Calculated properties

crystal	space group	theory	result
TiFeSb	P4/nmm	r2SCAN+rVV10	ρ 7.14 g/cm³; ΔE vs. competing phases 46 meV per atom; cohesive energy of the solid 4.55 eV atom⁻¹; density of states at the Fermi level 0.44 per eV per atom
TlOsCl6	F-43m	DFT (r2SCAN)	ρ 4.28 g/cm³; ΔE vs. competing phases -56 meV per atom; cohesive energy of the solid 3.07 eV atom⁻¹